DFT results

r2SCAN run on trigonal Zn3Ga2N5 (zinc gallium nitride) in P-3m1, spin-restricted finished: cell volume per atom = 13.4 Å³/atom